Simulation summary

[PBE+U] MnCu2SiO5 (No. 129) (remark: another spin order may be lower): magnetic moment = 3.01 μB per formula unit
[r²SCAN] Nb-Cu compound Nb3Cu (No. 129): magnetic moment = 0.00 μB per formula unit
[r²SCAN] barium scandium ruthenium germanide BaSc4Ru3Ge (No. 129): magnetic moment = 0.00 μB per formula unit
[r²SCAN] europium magnesium arsenide EuMg2As2 (No. 164): magnetic moment per formula unit = 7.0 μB
[PBEsol] Mn-Co-Ni compound Mn3Co5Ni2 (No. 123) (remark: not the ground state): total spin moment = 9.57 μB per formula unit
[r2SCAN+rVV10] SiB2CS2 (No. 156): magnetic moment per formula unit = 0.00 μB
[HSEsol] ZnTi3O7 (Cc): magnetic moment per formula unit = 0.00 μB
[HSE06] cesium nickel oxide Cs4NiO4 (No. 12) (remark: another spin order may be lower): total spin moment = 2.00 μB/formula unit
[r²SCAN] titanium niobium molybdenum carbide Ti3NbMo2C6 (No. 12): magnetic moment per formula unit = 0.00 μB
[r2SCAN+rVV10] lead lutetium tantalate (No. 62): total spin moment per formula unit = 0.00 μB
[r2SCAN+rVV10] manganese iron oxide Mn2Fe2O5 (No. 63): total magnetic moment per formula unit = 0.00 μB
[r²SCAN] zinc oxide Zn2O (No. 119): net magnetic moment = 0.00 μB per formula unit